Task: estimate the SevenNet-l3i5 (machine-learned potential) result for MnAl2S2Se2 (space group P1).
Answer: unit cell volume 166.6 Å³ and number of atoms in the cell 7

Q: What does r2SCAN+rVV10 give for SnPbSi2O8 (space group Cmmm)?
A: The unit cell volume is 244.9 Å³, the number of formula units Z is 2 and the volume per atom is 10.20 Å³.

Task: estimate the GGA-PBEsol result for Ca2MnO3 (space group Immm).
Answer: unit cell volume 150.0 Å³ and number of atoms in the cell 12

Task: estimate the GGA-PBE result for zinc-blende ZnO.
Answer: unit cell volume (8 atoms) 98.38 Å³

Q: What does GGA-PBE give for CsCrP2Te7 (space group C2)?
A: The unit cell volume (22 atoms) is 883.5 Å³.

Task: estimate the PET-OMAD-S (machine-learned potential) result for Al3InP4 (space group P-43m).
Answer: unit cell volume 172.6 Å³ and number of atoms in the cell 8

Task: estimate the GGA-PBEsol result for NiSb2 (nickel diantimonide) (space group Pnnm).
Answer: unit cell volume (Z = 2) 123.9 Å³

Q: What does r²SCAN give for Ta3ReS6 (space group P63/mcm)?
A: The unit cell volume (Z = 2) is 344.2 Å³ and the volume per atom is 17.21 Å³.

Q: What does r²SCAN give for CeRu2P2 (space group I4/mmm)?
A: The unit cell volume is 161.6 Å³ and the number of formula units Z is 2.

Q: What does r2SCAN+rVV10 give for Sb4As3Te (space group Pm)?
A: The unit cell volume (8 atoms) is 217.8 Å³.

Task: estimate the r²SCAN result for CaRuO3(O2) (space group C2/m).
Answer: unit cell volume 360.6 Å³, number of atoms in the cell 28 and volume per atom 12.88 Å³

Task: estimate the r2SCAN+rVV10 result for ZrTeS4 (space group P2/m).
Answer: unit cell volume 143.0 Å³ and number of atoms in the cell 6

Q: What does r²SCAN give for Zr4In2AlGa (space group P4/mmm)?
A: The unit cell volume (8 atoms) is 163.4 Å³ and the volume per atom is 20.43 Å³.

Q: What does HSE12+SOC give for CaAu2Ga3 (space group P6/mmm)?
A: The unit cell volume (6 atoms) is 114.6 Å³.

Task: estimate the SevenNet-0+D3(BJ) (machine-learned potential) result for InS (indium monosulfide) (space group P63/mmc).
Answer: unit cell volume 210.5 Å³ and number of formula units Z 4

Task: estimate the r2SCAN+rVV10 result for BaZr(AsO4)2 (space group C2/m).
Answer: unit cell volume (Z = 2) 374.6 Å³

Task: estimate the r2SCAN+rVV10 result for Tl2HgZnS4 (space group P3m1).
Answer: unit cell volume 190.2 Å³ and number of formula units Z 1

Q: What does r²SCAN give for RbSr2AsI2 (space group P63/mmc)?
A: The unit cell volume is 477.8 Å³, the number of atoms in the cell is 12 and the volume per atom is 39.82 Å³.

Task: estimate the optB86b-vdW result for Ruddlesden-Popper Ba2ZrS4.
Answer: unit cell volume (Z = 2) 384.6 Å³

Task: estimate the MACE-MPA-0 (machine-learned potential) result for SnPb3Te4 (space group Pm-3m).
Answer: unit cell volume 278.0 Å³ and number of atoms in the cell 8

Q: What does r²SCAN give for A15 V3Sn (space group Pm-3n)?
A: The unit cell volume is 120.1 Å³, the number of formula units Z is 2 and the volume per atom is 15.02 Å³.

Task: estimate the BEEF-vdW result for BaCd2N2 (space group P-3m1).
Answer: unit cell volume 94.23 Å³ and number of formula units Z 1

Task: estimate the HSE result for La4NbAs2Te (space group P2/m).
Answer: unit cell volume 245.9 Å³ and number of atoms in the cell 8

Q: What does r²SCAN give for EuPd2As2 (space group I4/mmm)?
A: The unit cell volume is 193.2 Å³ and the number of formula units Z is 2.

Task: estimate the r²SCAN result for PuAgGa (space group P-6m2).
Answer: unit cell volume 61.83 Å³ and number of atoms in the cell 3

Q: What does HISS give for δ-AuSn?
A: The unit cell volume (4 atoms) is 90.89 Å³.

Task: estimate the r2SCAN+U result for LiCr2P3O10 (space group P21/m).
Answer: unit cell volume (Z = 2) 364.8 Å³

Task: estimate the r2SCAN+D4 result for BO (boron monoxide) (space group R-3m).
Answer: unit cell volume (hexagonal axes) 454.7 Å³, number of formula units Z 18 and volume per atom 12.63 Å³

Q: What does r²SCAN give for GaAl6N3As4 (space group C2/m)?
A: The unit cell volume is 436.2 Å³ and the number of formula units Z is 2.

Task: estimate the r²SCAN result for Ir2GaAl (space group P4/mmm).
Answer: unit cell volume 54.52 Å³ and number of formula units Z 1

Q: What does MACE-MPA-0 (machine-learned potential) give for CuWO4 (copper tungstate) (space group P-1)?
A: The unit cell volume is 142.7 Å³ and the number of formula units Z is 2.

Q: What does RPBE give for Ga2Cu (space group P4/mmm)?
A: The unit cell volume (Z = 1) is 53.48 Å³.